Calculated properties

Within r²SCAN, the (001) surface of monoclinic In3Au5Rb2 [C2/m] is found to have a surface energy γ of 0.43 J/m^2.

Within r²SCAN+rVV10, monoclinic PuPaTl2Se4 [P2/m] is found to have a Drude plasma frequency of 0.89 eV, an RMS Fermi velocity of 1.71 ×10⁵ m/s, an interconnect figure of merit ρλ of 111 ×10⁻¹⁶ Ω m², a minimum unscreened plasma frequency of 0.02 eV, a maximum plasma frequency of 1.39 eV and an electrical resistivity times electron mean free path (ρ·λ) for transport along the best axis of 47.1 ×10⁻¹⁶ Ω m².

Within r²SCAN+rVV10, BaHoCuTe3 [Cmcm] (remark: 4f levels left out) is found to have a calculated bandgap of 0.72 eV.

triclinic PuAuF6 [P-1] was studied in r²SCAN, where its volume equals 13.3 Å³/atom.

Within HSE, C on O's site next to a vacancy of O in bixbyite In2O3 [Ia-3] (remark: C_O–v_O(+8) may not be converged; the host may rearrange around C_O–v_O(+8); shallow levels aren't counted) is found to have a most positive stable charge state of 8 e.

Within r²SCAN+rVV10 with HSE06 band edges, a film of CeO2 (111) [Fm-3m] on GaN (0001)A [P6_3mc] is found to have a hole barrier from CeO2 into GaN of -0.74 eV and an electron barrier from GaN into CeO2 of -0.47 eV.

Within r²SCAN, tetragonal RhNb2Ta3 [P4/mmm] (-1.5% (001) biaxial strain) is found to have a lattice parameter along the a axis of 3.218 angstrom, a c-axis lattice parameter of 9.872 angstrom, a mass per unit volume of 13.50 g/cm³, a mean NN distance of 2.799 angstrom, a smallest first-neighbour distance of niobium of 2.818 angstrom and a distance from niobium to the furthest atom in its first coordination sphere of 3.367 angstrom.

Within r²SCAN, orthorhombic RuLuB4 [Pbam] is found to have an average interband dielectric loss factor ε″ over the 800–2500 nm band of 21.

Within r²SCAN, CaLaRu6B4 [Pmmm] is found to have a bulk modulus B_0 of 216 GPa.

orthorhombic ordered MnGa0.5Al0.5 [Pmmm] was studied in r²SCAN, where its root-mean-square displacement of Mn along one axis at 0 K equals 0.042 angstrom, its root-mean-square displacement of Ga along one axis at 0 K equals 0.040 angstrom and its root-mean-square displacement of Al along one axis at 0 K equals 0.049 angstrom.

tetragonal Ni6Zn2Li8O15 [I4/mmm] was studied in r²SCAN, where its maximum magnetic moment on an individual atom equals 0.61 μB, its μ_0M_s equals 0.00 T, its magnitude of the spin polarization at the Fermi level equals 0.00 % and its E(lowest non-FM order) − E(FM) equals -61 meV per magnetic atom.

rhombohedral Ti2HfAl2O9 [R-3c] (temperature: 300) was studied in HSE, where its HSE06 BTE lattice thermal conductivity κ_L in the best-conducting direction at 300 K equals 6.89 W/m-K, its direction-averaged LTC in the isotopically pure limit at 300 K (phonon BTE at the HSE06 level) equals 6.81 W/m-K, its four-phonon scattering fraction for heat-carrying phonons at 300 K (BTE, HSE06) equals 3.5 %, its phonon mean free path at 50% cumulative lattice thermal conductivity at 300 K (BTE, HSE06) equals 50.2 nm, its κ_L along a at 300 K (HSE06, BTE) equals 6.89 W/m-K and its phononic thermal conductivity κ_ph parallel to the crystallographic b axis at 300 K from the BTE at the HSE06 level equals 6.89 W/m-K.

Within HSE, the (100) surface of Sn3Ge2Si [I-4m2] (6.5 Å film, hydrogen-capped) is found to have a VBM depth below vacuum of 4.96 eV.

monoclinic MnCsSe2 [C2/c] was studied in r²SCAN+rVV10, where its volume equals 32.1 Å³/atom.

weissbergite (TlSbS2) was studied in r²SCAN+rVV10 and r²SCAN, where its wavenumber ν̃ of the most intense IR line equals 107 cm-1, its infrared intensity I_IR of the strongest IR-active phonon equals 686 km/mol, its total infrared intensity equals 2067 km/mol and its ω_LO,max equals 350 cm-1.

Within r²SCAN shifted to the HSE06 gap, tetragonal Fe2Ge3 [P-4c2] is found to have a n(E ⊥ c) at 589 nm of 4.86 and an index of refraction along c at a wavelength of 589 nm of 4.19.

Within r²SCAN with HSE06 band edges, a vacancy on the vanadium sublattice in monoclinic VGaO4 [C2/m] (in the growth regime where the defect forms most readily) is found to have an energy of formation for net charge -5 with the electron chemical potential at the VBM of 18.06 eV.

Within r²SCAN, CaTiO3 [Imma] is found to have a conduction-band density-of-states effective mass of 1.6 m_e, an effective conduction band density of states (300 K) of 5.1e+19 cm⁻³, a gap to the next-higher conduction band of 0.03 eV, a hole effective mass of 1.8 m_e, a m_dh* of 3.6 m_e and an effective density of states at the valence band edge at 300 K of 1.7e+20 cm⁻³.

Within r²SCAN, K2CuSc5Ta2W6O32 [P2] is found to have a bulk modulus B_0 of 114 GPa.

Within r²SCAN+rVV10, hexagonal PtSrTe [P6_3/mmc] is found to have a color coordinate L* of 71, an a* (CIELAB colour) of 1, a CIELAB b* of 6 and a C* (CIELAB color) of 6.

triclinic Ti2Cr3Mn3O16 [P1] was studied in r²SCAN+U, where its average partial charge on manganese by Bader partitioning equals 2.00 e, its average partial charge on chromium by Bader partitioning equals 2.07 e, its average partial charge on titanium by Bader partitioning equals 2.40 e and its average partial charge on oxygen by Bader partitioning equals -1.06 e.

orthorhombic ZnRu4Ta3 [Pmmm] was studied in r²SCAN, where its interband contribution to ε_2 at 3 eV equals 27 and its interband contribution to ε_2 at 5 eV equals 14.

orthorhombic Pt4Mg4Y3 [Immm] was studied in r²SCAN, where its resistivity–mean free path product along the worst axis equals 21.4 ×10⁻¹⁶ Ω m².

Within r²SCAN and HSE06, inverse spinel Ga2CuO4 [Imma] is found to have an ω_LO,max of 722 cm-1.

Al interstitial migration in BAs (zinc-blende, singly positive) was studied in r²SCAN (remark: In r2SCAN a form with the displaced host atom further from the guest, or the host further rearranged, lies up to 0.7 eV below the lowest compact form; this method missed its lab check), where its E_mig for diffusion in three dimensions equals 0.91 eV.

Mg6AuZn [I4/mmm] was studied in r²SCAN, where its color coordinate L* equals 94, its a* (CIELAB colour) equals 0.00, its CIELAB b* equals -1 and its C* (CIELAB color) equals 1.

triclinic C20H16MnN6O10 [P-1] was studied in r²SCAN+rVV10, where its bulk/shear modulus ratio equals 2.17, its longitudinal speed of sound equals 4.14 km s⁻¹, its transverse elastic wave velocity v_t equals 2.22 km s⁻¹, its mean sound speed equals 2.47 km s⁻¹, its Debye temperature equals 350 K and its minimal lattice thermal conductivity (k_min) equals 1.1 W/m-K.

Within r²SCAN, the (210) surface of MnGe2O6 [P42/mnm] (remark: may be polar) is found to have a surface energy γ of 1.40 J/m^2.

Within r²SCAN, orthorhombic SnGaF5 [Immm] is found to have an E_above_hull of 73 meV atom⁻¹, an energy of cohesion of 4.12 eV atom⁻¹, a mass per unit volume of 4.28 g/cm³ and an E_form (SOC) of -2.611 eV atom⁻¹.

cubic ZnCuAgSc [F-43m] was studied in r²SCAN, where its mass per unit volume equals 7.322 g/cm³, its mean NN distance equals 2.748 angstrom, its lattice parameter along the a axis equals 6.346 angstrom and its average distance from the Zn site to its 8 nearest neighbors equals 2.748 angstrom.

rhombohedral WNb2Ba4O12 [R3m] was studied in r²SCAN, where its low-frequency dielectric constant equals 139.0.

Within r²SCAN, tetragonal Pt4Ni4V [I4/mmm] is found to have a resistivity–mean free path product along the worst axis of 11.2 ×10⁻¹⁶ Ω m² and a transport spin polarization P_t of 4 %.